Within r2SCAN+U, trigonal VAlLiF6 (space group No. 163) is found to have a convex hull distance ΔE_hull of 61 meV atom⁻¹ and a crystallographic density Dx of 3.40 g/cc.

Within r2SCAN+rVV10, monoclinic Sn2PuLiSe4 (space group No. 10) is found to have a convex hull distance ΔE_hull of 81 meV atom⁻¹, a cohesive energy per atom of 3.91 eV/atom, a crystallographic density Dx of 6.47 g/cc and a formation energy E_f calculated with spin–orbit coupling (SOC) of -1.009 eV/atom.